DFT results

Q: What does PBE give for Al2AsSb (space group P3m1) (remark: doubtful)?
A: The unit-cell volume (4 atoms) is 107.2 Å³ and the volume per atom is 26.80 Å³.

Task: estimate the PET-OMAD-S (machine-learned potential) result for β′-MoO3.
Answer: volume of the unit cell (Z = 8) 432.3 Å³

Q: What does r2SCAN+rVV10 give for Cs2CaPuCl6 (space group Fm-3m)?
A: The cell volume V (Z = 4) is 1315 Å³.

Q: What does LDA give for antifluorite K2Te?
A: The unit cell volume (Z = 4) is 496.0 Å³ and the volume per atom is 41.33 Å³.

Task: estimate the SevenNet-0 (machine-learned potential) result for Hf3VO8 (space group Cm).
Answer: conventional cell volume 339.0 Å³ and number of atoms in the cell 24

Task: estimate the r2SCAN result for Mg3ZnO4 (space group P4/nmm).
Answer: volume of the unit cell 150.1 Å³ and number of formula units Z 2

Task: estimate the PBEsol result for Li2NbO6Ta (space group No. 25).
Answer: unit-cell volume 123.4 Å³, number of formula units Z 1 and volume per atom 12.34 Å³

Q: What does SCAN give for W2RuPt (space group P4/mmm)?
A: The unit cell volume is 58.50 Å³, the number of atoms in the cell is 4 and the volume per atom is 14.63 Å³.

Q: What does SevenNet-0 (machine-learned potential) give for GaTa3 (space group No. 223)?
A: The volume of the unit cell (Z = 2) is 139.8 Å³.

Task: estimate the BEEF-vdW result for Fe2MnPt (space group No. 166) (remark: not the ground state).
Answer: volume of the conventional unit cell (hexagonal axes) 165.5 Å³ and number of atoms in the cell 12

Task: estimate the PET-OMat-S (machine-learned potential) result for Cd2Hg2S3Te (space group No. 99).
Answer: unit cell volume 201.0 Å³, number of formula units Z 1 and volume per atom 25.13 Å³

Task: estimate the PET-OMat-S (machine-learned potential) result for RbKAgAs (space group P21/m).
Answer: volume of the unit cell 263.5 Å³, number of atoms in the cell 8 and volume per atom 32.93 Å³

Q: What does PBEsol give for BaBi2O6 (space group No. 162)?
A: The volume of the conventional unit cell is 156.0 Å³ and the number of formula units Z is 1.

Task: estimate the PBEsol result for CuMg2S4Sc (space group No. 25).
Answer: unit cell volume 172.1 Å³ and number of atoms in the cell 8

Task: estimate the PBE result for MnNb2O6 (space group No. 146).
Answer: conventional cell volume (hexagonal axes, 27 atoms) 346.9 Å³

Q: What does SevenNet-l3i5 (machine-learned potential) give for Al2Mg3S5Se (space group No. 146)?
A: The unit-cell volume (hexagonal axes) is 794.7 Å³ and the number of atoms in the cell is 33.